DFT results

With SCAN, we obtain for MgZrS2 in P63/mmc an E_f of -1.7 eV/atom.